First-principles data

Task: estimate the r2SCAN+rVV10 result for KI5O13 [C2].
Answer: unit cell volume (Z = 2) 593.2 Å³

Task: estimate the DFT-PBEsol result for ordered SrMg0.5Zn0.5 [R3m].
Answer: cell volume V (hexagonal axes, 12 atoms) 441.5 Å³

Task: estimate the DFT-r2SCAN result for ZnSe [P63/mmc].
Answer: unit cell volume (Z = 2) 75.84 Å³

Task: estimate the DFT-PBEsol result for CdAlInTe4 [I-4].
Answer: unit cell volume 460.5 Å³ and number of atoms in the cell 14

Q: What does r2SCAN+rVV10 give for ReNi4 [I4/m]?
A: The unit cell volume (10 atoms) is 110.5 Å³.

Task: estimate the DFT-r2SCAN result for Th2Tl [I4/mcm].
Answer: unit cell volume 375.0 Å³, number of atoms in the cell 12 and volume per atom 31.25 Å³

Q: What does DFT-r2SCAN give for CaO2 [I4/mmm]?
A: The unit-cell volume (Z = 2) is 72.00 Å³.

Q: What does DFT-r2SCAN give for V6MnFe3 [R-3m]?
A: The cell volume (hexagonal axes, 30 atoms) is 375.9 Å³ and the volume per atom is 12.53 Å³.

Q: What does SevenNet-0 (machine-learned potential) give for ordered In0.75Ga0.25P [P3m1]?
A: The unit-cell volume (16 atoms) is 399.6 Å³.

Q: What does DFT-r2SCAN give for Sc6NiRu2Ir3 [C2/m]?
A: The conventional cell volume is 391.3 Å³ and the number of atoms in the cell is 24.

Task: estimate the rev-vdW-DF2 result for NbMo2S3Se3 [P3m1].
Answer: unit-cell volume 175.1 Å³ and number of atoms in the cell 9

Q: What does rSCAN give for TaRhAl5 [P4/mmm]?
A: The cell volume is 112.0 Å³ and the number of atoms in the cell is 7.

Task: estimate the DFT-r2SCAN result for Co4Be3 [R-3].
Answer: conventional cell volume (hexagonal axes, Z = 6) 376.3 Å³

Task: estimate the rigid-ion Morse (force field) result for TiGe2O6 [C222].
Answer: volume of the conventional unit cell 320.0 Å³ and number of atoms in the cell 18

Q: What does DFT-r2SCAN give for SrCaSc2N2O2 [Pm]?
A: The unit cell volume is 132.9 Å³ and the number of formula units Z is 1.

Task: estimate the DFT-r2SCAN result for CsK2BiF6 [R3].
Answer: unit cell volume (hexagonal axes, 30 atoms) 651.2 Å³ and volume per atom 21.71 Å³

Task: estimate the SevenNet-l3i5 (machine-learned potential) result for ZrNbCN [P4/mmm].
Answer: unit cell volume 47.56 Å³ and number of formula units Z 1

Q: What does DFT-r2SCAN give for Ca3IrAl3Si2 [P-62m]?
A: The cell volume is 178.0 Å³ and the number of formula units Z is 1.

Task: estimate the DFT-PBEsol result for ScNbO4 [Pmn21].
Answer: cell volume V 135.9 Å³, number of formula units Z 2 and volume per atom 11.33 Å³

Task: estimate the r2SCAN+D3(BJ)-ATM result for SrGaAlTe2S2 [Pnc2].
Answer: unit cell volume (Z = 2) 397.0 Å³

Q: What does DFT-HSE06 give for pyrochlore Lu2Zr2O7 [Fd-3m]?
A: The unit cell volume (Z = 8) is 1124 Å³.

Q: What does DFT-r2SCAN give for ScMgSn [I4/mmm]?
A: The unit cell volume (12 atoms) is 275.2 Å³ and the volume per atom is 22.93 Å³.

Q: What does r2SCAN+U give for NaNi3O4 [Immm]?
A: The unit cell volume (32 atoms) is 298.9 Å³.

Q: What does DFT-r2SCAN give for Ni3B [Pnma]?
A: The unit cell volume (16 atoms) is 146.4 Å³.